We ran r2SCAN+rVV10 on C12H12N2S2 [P21] and found that its energy above the hull (EAH) is 241 meV/atom, its crystal binding energy relative to isolated atoms is 4.82 eV atom⁻¹ and its mass density is 1.44 g/cc. When YScIr2 [P4/mmm] is calculated with r²SCAN, the modulus of elasticity in shear is 59.5 GPa, the Young's modulus of elasticity is 159 GPa, the transverse contraction ratio is 0.33, the mass density is 11.8 g/cc, the bulk modulus under hydrostatic loading is 156 GPa and the universal anisotropic index is 0.34.